Computed values

With r2SCAN+rVV10 with HSE06 band edges, we obtain for the NbN (10-10) [P-6m2]/BeS (110) [F-43m] interface (remark: this method failed a lab check: a barrier's change between two metals on one substrate) an electron injection barrier of 2.00 eV and a hole injection barrier of 2.08 eV.

With r2SCAN with HSE06 band edges, we obtain for a ZrC contact to c-BN (110) (remark: this method failed its lab check) an electron injection barrier of 3.13 eV and a hole injection barrier of 2.65 eV.

With r2SCAN+rVV10 with HSE06 band edges, we obtain for Ag (111) on top of La-terminated La2SiO5 (010) (X1 oxyorthosilicate structure) an electron injection barrier of 2.81 eV.

With r2SCAN with HSE06 band edges, we obtain for a ZrGe contact to InGaAs2 (110) (remark: this method failed its lab check) an electron injection barrier of -0.10 eV and a hole injection barrier of 0.62 eV.

Calculations on an YRh2 contact to ZnO (10-10) with r2SCAN with HSE06 band edges (remark: this method failed its lab check) yield an electron injection barrier of -0.19 eV and a hole injection barrier of 2.69 eV.

With r2SCAN+rVV10 with HSE06 band edges, we obtain for the ThNi2 (0001) [P6/mmm]/V2O5 (001) [P21/m] interface (remark: this method failed a lab check: a barrier's change between two metals on one substrate) an electron injection barrier of 0.10 eV and a hole injection barrier of 2.73 eV.

Calculations on Fm-3m Al(110) on P63/mmc AgAlO2(10-10) with r2SCAN+rVV10 with HSE06 band edges (remark: this method failed a lab check: a barrier's change between two metals on one substrate) yield an electron injection barrier of 1.19 eV and a hole injection barrier of 1.69 eV.

With r2SCAN+rVV10 with HSE06 band edges, we obtain for Ce (001) on top of LiF (110) (rock salt structure) an electron injection barrier of 4.05 eV.